Ti2W4Al2C5 (space group P-6m2, no. 187)
functional: DFT-PBEsol
unit-cell volume (13 atoms): 150.9 Å³

dichlorodifluoromethane (space group Fdd2, no. 43)
functional: HSE06+D3
unit-cell volume (Z = 8): 833.2 Å³

ScGe2InSe5 (space group P3m1, no. 156)
functional: rVV10
unit-cell volume (9 atoms): 228.7 Å³
volume per atom: 25.41 Å³

ullmannite (nickel antimony sulfide)
functional: DFT-PBEsol
unit-cell volume (12 atoms): 200.9 Å³

germanium disulfide (space group I-42d, no. 122)
functional: DFT (LDA)
remark: doubtful: it relaxed to a cell whose proportions differ from the given one's by over 8%
unit-cell volume (Z = 4): 263.8 Å³

Li3Nb2VCo3Al3 (space group Imm2)
functional: DFT-r2SCAN
unit-cell volume: 301.7 Å³
number of formula units Z: 2
volume per atom: 12.57 Å³

RbRhGe (space group P4/nmm, no. 129)
functional: DFT-r2SCAN
unit-cell volume (6 atoms): 197.8 Å³

Fr2NpO3 (space group Cmc21, no. 36)
functional: r²SCAN+U
unit-cell volume: 604.3 Å³
number of atoms in the cell: 24